Computed values

[r2SCAN with HSE06 band edges] LaPdSbO6 [P312, No. 149], Pd antisite on the La site (PdLa): relaxation energy (electron capture at charge 0) = 0.43 eV, mean phonon energy (electron capture at charge 0) = 51 meV, lower bound on the Huang Rhys factor (electron capture at charge 0) = 8.4